Crystal	Symmetry	Theory	Result
NbTi$_{5}$C$_{3}$N$_{3}$	P3m1	GFN1-xTB (tight binding)	cell volume 107.7 Å³; number of atoms in the cell 12
AlB2-type ScB$_{2}$	-	GGA-PBE	cell volume 30.14 Å³; number of atoms in the cell 3
Bi$_{2}$AgKO$_{4}$	C2	r²SCAN	cell volume 282.9 Å³; number of formula units Z 2
Ga$_{2}$CoV	P4/mmm	PET-OMat-S (machine-learned potential)	cell volume 52.39 Å³; number of atoms in the cell 4
LuMnCoSi2	I-4m2	r²SCAN	cell volume (Z = 2) 148.0 Å³
InBiLi$_{2}$S$_{4}$	C2/c	r²SCAN	cell volume (Z = 12) 1948 Å³
CaPb$_{2}$B$_{2}$Se$_{6}$	C2/m	r²SCAN	cell volume (22 atoms) 595.5 Å³
SiSn	Imm2	GFN1-xTB (tight binding)	cell volume (8 atoms) 229.2 Å³; volume per atom 28.65 Å³
NaGaP2Se3S3	P1	r2SCAN+D3(BJ)	cell volume (Z = 1) 226.7 Å³; volume per atom 22.67 Å³
Li2AgCu2	I4/mmm	HSE	cell volume 140.0 Å³; number of formula units Z 2
FeCaBaF$_{7}$	P2$_{1}$/c	r2SCAN+U	cell volume (40 atoms) 571.2 Å³
SrHfTiIr2	I-4m2	r²SCAN	cell volume (Z = 2) 214.7 Å³